DFT results

formula  space group  case  method  900 K Seebeck coefficient when doped to 1e+18 carriers per cubic centimeter [uV/K]  900 K Seebeck coefficient when doped to 1e+19 carriers per cubic centimeter [uV/K]  900 K Seebeck coefficient when doped to 1e+20 carriers per cubic centimeter [uV/K]
Al2GaCu3Se6  C2, No. 5  electrons in the conduction band  r²SCAN with spin–orbit coupling  -398  -212  -84